Calculations on the (110) surface of Ta2Mo3 (P4/mmm) (6.7 Å film) with PET-OMAD-S (machine-learned potential) yield a surface formation energy of 3.0 J m⁻².
Calculations on Li3ScIn2O6 (C2/m, #12) with DFT (r2SCAN) yield an electron effective mass of 0.45 m0.
With DFT (r2SCAN), we obtain for In3AlP3Sb (Pm, #6) a ΔEf of -0.3 eV/atom.
With r2SCAN+rVV10 with HSE06 band edges, we obtain for Ge vacancy in Sr2GeSe4 (Ama2) (in the growth that favours it most) a defect formation energy at mid-gap of 2.39 eV.